Computed values

According to GGA-PBEsol, intermetallic RuNi₂Cu₂Al₅ in P4mm has a formation enthalpy of -0.51 eV/atom.